Simulation summary

Crystal & Symmetry & Case & Method & Size of cubic forces relative to harmonic forces in per cent for classical thermal motion & 100 × τ$_{4ph}$⁻¹/τ$_{total}$⁻¹ for heat-carrying modes & Percentage contribution of tunneling to thermal conductivity \\
\hline
neodymium beryllium chromium sulfide Nd$_3$BeCrS$_7$ & P6$_3$, no. 173 & temperature: 600 K & r²SCAN & 25 & 7 & 19 \\